Computed values

| Crystal | Space group | Theory | Size of the Mo NMR quadrupolar coupling CQ [MHz] | Highest Mo NQR frequency [MHz] | Germanium electric field gradient (Vzz) [×10²¹ V/m²] | Ge-site field-gradient asymmetry parameter | Size of the Ge NMR quadrupolar coupling CQ [MHz] | Highest Ge NQR frequency [MHz] |
|---|---|---|---|---|---|---|---|---|
| HfMoGe | Pnma, no. 62 | r²SCAN | 3.53 | 0.992 | -3.65 | 0.04 | 17.3 | 2.88 |